{"formula": "GaScIn2N4", "sg": "R3m", "xc": "PET-OMat-S+D3(BJ) (machine-learned potential)", "unit-cell volume (hexagonal axes) [Å³]": 277.2, "number of atoms in the cell": 24}
{"formula": "Sn", "sg": "P63/mmc, hexagonal", "xc": "GFN1-xTB (tight binding)", "unit-cell volume (8 atoms) [Å³]": 275.7}
{"formula": "potassium iridium sulfide KIrS2", "sg": "P-3m1, trigonal", "xc": "mBEEF", "unit-cell volume (4 atoms) [Å³]": 81.00}
{"formula": "MnPd5Ag2", "sg": "I4/mmm", "xc": "r2SCAN", "unit-cell volume [Å³]": 247.2, "number of atoms in the cell": 16}
{"formula": "Ti2ZrS4Se2", "sg": "P3m1, trigonal", "xc": "rVV10", "unit-cell volume [Å³]": 195.4, "number of atoms in the cell": 9}
{"formula": "magnesium cadmium zinc sulfide Mg3Cd3Zn2S8", "sg": "C2/m, monoclinic", "xc": "vdW-DF-cx", "unit-cell volume [Å³]": 584.7, "number of atoms in the cell": 32, "volume per atom [Å³]": 18.27}
{"formula": "Tb5SiSe5", "sg": "C2/m", "xc": "r²SCAN+rVV10", "unit-cell volume [Å³]": 575.7, "number of atoms in the cell": 22, "volume per atom [Å³]": 26.17}
{"formula": "Au2Ag3 intermetallic", "sg": "C2/m, monoclinic", "xc": "EAM (force field)", "unit-cell volume (10 atoms) [Å³]": 167.7}
{"formula": "bismuth gallium oxide BiGa2O5", "sg": "P4/nmm, tetragonal", "xc": "r²SCAN+rVV10", "unit-cell volume (16 atoms) [Å³]": 189.1, "volume per atom [Å³]": 11.82}
{"formula": "Au2SO4", "sg": "Fddd, orthorhombic", "xc": "SevenNet-0+D3(BJ) (machine-learned potential)", "unit-cell volume (56 atoms) [Å³]": 930.8}
{"formula": "Y3Al3V2O12", "sg": "Ia-3d", "xc": "r²SCAN+U", "unit-cell volume (160 atoms) [Å³]": 1813}
{"formula": "YRhPdIn intermetallic", "sg": "F-43m, cubic", "xc": "r2SCAN", "unit-cell volume [Å³]": 298.0, "number of atoms in the cell": 16}
{"formula": "CaZnIn5 intermetallic", "sg": "P4/mmm, tetragonal", "xc": "r2SCAN", "unit-cell volume (7 atoms) [Å³]": 174.6}
{"formula": "manganese iron cadmium oxide Mn3Fe4CdO12", "sg": "C2/m, monoclinic", "xc": "PBE+U", "unit-cell volume (40 atoms) [Å³]": 423.6}
{"formula": "LaHBrI", "sg": "P3m1, trigonal", "xc": "r²SCAN+D3(BJ)", "unit-cell volume (Z = 4) [Å³]": 442.7}
{"formula": "Cs2LiAgPo2", "sg": "P-4m2", "xc": "r²SCAN+rVV10", "unit-cell volume (6 atoms) [Å³]": 222.2}